Simulation summary

WRe2I9 (P21/m, No. 11), (100) facet, slab: large | the study of adsorption in HSE06+D4 (starting from r2SCAN+rVV10's structures) | adsorption energy of CO by HSE06+D4 -0.51 eV